Crystal; Space group; Functional; V (MLIP-relaxed) [Å³ per atom]; Formation energy ΔE_f predicted by a machine-learned interatomic potential (MLIP) for its own relaxed structure [eV per atom]; ML-predicted energy above hull at the ML-relaxed geometry [meV atom⁻¹]
LuNiGa6; P4/mmm; a learned potential, which relaxed it where DFT didn't; 17.08; -0.356; 73
Na3Mn2O5; P-1; a learned potential, which relaxed it where DFT didn't; 10.62; -1.954; 32